DFT results

[r²SCAN+U] Cd5V3O(PO4)6 in No. 15: Curie–Weiss temperature = -0.78 K
[r²SCAN+rVV10] RbAcHgSe3 in P21/m: principal component of the electric field gradient at the rubidium site = 1.79 ×10²¹ V/m², EFG asymmetry parameter η at the Rb site = 0.24, Rb quadrupolar coupling constant C_Q (absolute value) = 5.77 MHz, Rb NQR frequency ν_NQR (highest line) = 2.91 MHz, principal component of the electric field gradient at the actinium site = 20.5 ×10²¹ V/m², EFG asymmetry parameter η at the Ac site = 0.34
[r2SCAN] Hf4SnC2Sb in No. 187 (remark: metallic, and in good metals electrons carry most of the heat): Pugh's ratio B/G = 2.03, longitudinal sound velocity v_L = 4.59 km/s, shear wave velocity = 2.50 km/s, Debye sound velocity v_D = 2.79 km/s, Debye temperature θ_D = 321 K, κ_ph,min = 0.80 W m⁻¹ K⁻¹
[r²SCAN+U] NaAgFeF6 in No. 102: principal component of the electric field gradient at the sodium site = -1.00 ×10²¹ V/m², EFG asymmetry parameter η at the Na site = 0.46, Na quadrupolar coupling constant C_Q (absolute value) = 2.52 MHz, Na NQR frequency ν_NQR (highest line) = 1.30 MHz, principal component of the electric field gradient at the silver site = 25.9 ×10²¹ V/m², EFG asymmetry parameter η at the Ag site = 0.18
[TPSSh] ZnCd3SSe2Te in P1 (remark: doubtful: it includes the strain energy of another functional's geometry): mixing enthalpy with respect to I-4 Zn4SSe2Te and I-4 Cd4SSe2Te = 4.322 meV/atom
[r2SCAN] Ba6MgAl2 in No. 71: electronic DOS at the Fermi energy = 0.72 per eV per atom
[DD-PBE0] Na3In2GaO6 in No. 162, [0001] axis strained uniaxially by -1%: computed energy gap = 4.92 eV
[r2SCAN] Bi3Al5S12 in Ia-3d: average phonon frequency of the Bi atoms = 59 cm⁻¹, average phonon frequency of the Al atoms = 300 cm⁻¹, average phonon frequency of the S atoms = 242 cm⁻¹
[r2SCAN] BaMgSnSe4 in No. 125: CBM effective mass = 0.34 m_e
[r2SCAN] CaAs2O6 in No. 162: degree of cancellation of the positive thermal expansivity contribution by negative-γ phonon modes at T = 300 K (r2SCAN meta-GGA) = 2 %, r2SCAN full-QHA average linear CTE at 300 K = 6.2 ×10⁻⁶ K⁻¹
[r²SCAN+rVV10] Cs2CrSe2S in No. 15: average spin moment m_s per Cr site including the moments it induces = 2 μ_B
[r²SCAN+U] (101) Ti2O3 surface in No. 71, outermost layer Ti, subsurface O: shift of the outer Ti atoms toward the vacuum, relative to the slab midplane = -0.28 Å
[r²SCAN+rVV10] CsZnBr3 in C2/m: ∂E_g/∂p = -33.0 meV/GPa, computed V(dE_g/dV) = 0.43 eV, computed rate of change of the minimum vertical gap with the natural logarithm of volume = 0.43 eV, bulk modulus = 13.0 GPa
[r2SCAN] ScZrFeRu in No. 216: ΔE_f = -0.29 eV atom⁻¹
[r2SCAN] Zr2Ni6Ge in No. 164: C11 = 295 GPa, C12 = 127 GPa, C13 = 142 GPa, C33 = 268 GPa, C44 = 25.3 GPa, C14 = 33.8 GPa
[r2SCAN] Ba3CaPdO6 in R-3c: Pugh's ratio B/G = 1.95, longitudinal sound velocity v_L = 5.30 km/s, shear wave velocity = 2.92 km/s, Debye sound velocity v_D = 3.25 km/s, Debye temperature θ_D = 384 K, κ_ph,min = 0.97 W m⁻¹ K⁻¹
[r²SCAN+rVV10] Y2GeSe in No. 166: abs. cross section per particle volume (small sphere in water, 400–700 nm) = 15 μm²/μm³, abs. cross section per particle volume (small sphere in water, 700–1350 nm) = 6.3 μm²/μm³
[PBEsol] La2PdCu in No. 123 (remark: without LO-TO splitting): highest optical phonon frequency at Γ = 112 cm⁻¹
[r2SCAN] MoCrGaC in No. 186: principal component of the electric field gradient at the carbon site = 0.16 ×10²¹ V/m², EFG asymmetry parameter η at the C site = 0.00
[Boltzmann equation in r²SCAN, with Hg's mass set to 24.3] Mg2HgTe3 in No. 44, temperature: 300, mass of: Hg, mass: 24.3: off-diagonal share of the phonon thermal conductivity at 300 K from r2SCAN Boltzmann transport with one atomic species assigned a different mass = 2.11 %, 4-phonon to total scattering rate ratio τ_4ph⁻¹/τ_tot⁻¹ for heat-carrying modes with one element's mass rescaled (phonon BTE, r2SCAN, 300 K) = 26.8 %, phonon MFP at 50% κ_L accumulation at 300 K from the r2SCAN BTE with the atomic mass of one element modified = 140.8 nm, lattice thermal conductivity along the a axis at 300 K from the Boltzmann transport equation in r2SCAN with the atomic mass of one element changed = 4.73 W m⁻¹ K⁻¹, κ_L along b at 300 K (r2SCAN, phonon BTE, modified mass for one element) = 5.14 W m⁻¹ K⁻¹, κ_L along c at 300 K (r2SCAN BTE, mass of one atomic species changed) = 5.03 W m⁻¹ K⁻¹
[rVV10] ZrHf2SSe5 in P3m1, -1.5% uniaxial strain along [11-20], other dimensions held: computed E_g^dir = 0.774 eV
[r2SCAN] (11-20) Al4SiC4 surface in No. 186, outermost layer Al4SiC4, subsurface Al4SiC4, from the bulk band edges: surface electron affinity χ = 3.21 eV
[r2SCAN] RhIr2Al8 in No. 71: reflectivity (450 nm) = 43 %, reflectivity (550 nm) = 43 %, reflectivity (633 nm) = 49 %, reflectivity (650 nm) = 50 %
[r2SCAN] LaIr2SnAs in No. 129: ΔE_f = -0.81 eV atom⁻¹